- tetragonal Zr$_{2}$CoCuSn$_{2}$ [I$\bar{4}$2d, tetragonal]: r2SCAN+rVV10 cell volume V (Z = 4) 459.8 Å³
- CdSi [Cmcm]: DFT (PBEsol) (remark: doubtful: the cell's symmetry or starting geometry may have kept it from a lower structure) cell volume V (8 atoms) 172.3 Å³, volume per atom 21.54 Å³
- Ag2(NO3)Cl [Pnma]: DFT (r2SCAN) cell volume V 417.2 Å³, number of atoms in the cell 28, volume per atom 14.90 Å³
- orthorhombic NaSrVO$_{4}$ [Cmcm, orthorhombic]: DFT (r2SCAN) cell volume V (Z = 4) 428.4 Å³
- trigonal ordered CuS$_{0.75}$Se$_{0.25}$ [P3m1, trigonal]: DFT (PBE) cell volume V 298.2 Å³, number of atoms in the cell 16
- LuAlO3 [P63/mmc]: DFT (r2SCAN) cell volume V 112.9 Å³, number of atoms in the cell 10, volume per atom 11.29 Å³
- WMo3S6Te2 [Pm]: PBE+D3(BJ) cell volume V 230.3 Å³, number of formula units Z 1
- tetragonal HfGeO$_{4}$ [I$\bar{4}$m2, tetragonal]: DFT (PBEsol) cell volume V 148.6 Å³, number of atoms in the cell 12